Calculated properties

Calculations on Ba4Sb6O19 [I23] with r2SCAN yield a vibrational entropy at 50 K of 46 J/(mol K), a vibrational entropy at 100 K of 157 J/(mol K), a vibrational entropy at 200 K of 386 J/(mol K), a vibrational entropy at 298 K of 583 J/(mol K), a vibrational entropy at 600 K of 1015 J/(mol K) and a vibrational entropy at 1000 K of 1366 J/(mol K).